Simulation summary

Ti$_3$NiS$_6$ [R$\bar{3}$], (11$\bar{2}$0) surface plane, 5.8 Å film / r²SCAN / average nearest-neighbour interatomic distance 2.303 Å / film thickness (nucleus to nucleus) 5.391 Å / min. internuclear distance 2.265 Å
LaAu3Al3 [Pmmn], (010) surface, 10.6 Å film / r²SCAN / average nearest-neighbour interatomic distance 2.631 Å / film thickness (nucleus to nucleus) 10.03 Å / min. internuclear distance 2.515 Å
SnMnS$_3$ [P2$_1$/m], on the lattice of CoMnS3 / PBEsol / average nearest-neighbour interatomic distance 2.229 Å / mean Sn-site bond distance (CN = 6) 2.547 Å
bismuth selenoiodide [Pnma], (010) surface plane, 4.2 Å film / r²SCAN / average nearest-neighbour interatomic distance 2.737 Å / film thickness (nucleus to nucleus) 2.923 Å / min. internuclear distance 2.648 Å